PET-OMAD-S (machine-learned potential) gives NbMoN2 (niobium molybdenum nitride) (space group P-3m1, no. 164) (remark: doubtful: the cell's symmetry or starting geometry may have kept it from a lower structure) a unit cell volume of 40.79 Å³ and a number of atoms in the cell of 4.
PBEsol predicts that CuCdGaS3 (copper cadmium gallium sulfide) (space group Cm, no. 8) has a cell volume of 243.4 Å³ and a number of formula units Z of 2.
PBEsol gives HfAg intermetallic (space group P4/nmm, no. 129) a unit-cell volume (Z = 2) of 75.33 Å³.
PET-OMat-S (machine-learned potential) gives Al5AsSb4 (space group R3m, no. 160) a cell volume V (hexagonal axes) of 865.6 Å³ and a number of formula units Z of 3.
HSE06 gives KGaSbH (space group P63mc, no. 186) a unit cell volume of 201.3 Å³, a number of atoms in the cell of 8 and a volume per atom of 25.16 Å³.
r2SCAN+rVV10 gives Li4RaSb2 (lithium radium antimonide) (space group R-3m, no. 166) a unit cell volume (hexagonal axes, Z = 3) of 534.6 Å³.
r2SCAN gives Ta2Ru8Al7Si (tantalum ruthenium aluminum silicide) (space group Amm2, no. 38) a unit cell volume of 500.4 Å³, a number of atoms in the cell of 36 and a volume per atom of 13.90 Å³.
EAM (force field) predicts that TiMoAl4 (space group P2/m) (remark: doubtful: it relaxed to a cell whose proportions differ from the given one's by over 8%) has a conventional cell volume (12 atoms) of 206.6 Å³.
MACE-MPA-0+D3(BJ) (machine-learned potential) gives Lu2HfZrN2O4 (space group C2) a cell volume V (20 atoms) of 257.6 Å³ and a volume per atom of 12.88 Å³.
PET-OMat-S (machine-learned potential) gives ScGeSbTe4 (space group I-4m2) a volume of the conventional unit cell of 431.1 Å³, a number of atoms in the cell of 14 and a volume per atom of 30.79 Å³.
rev-vdW-DF2 gives rhombohedral boron monosulfide a unit-cell volume (hexagonal axes, 12 atoms) of 163.9 Å³.
HSE06 predicts that MgCd2ZnTe4 (magnesium cadmium zinc telluride) (space group Pmm2, no. 25) has a unit cell volume of 265.8 Å³ and a number of formula units Z of 1.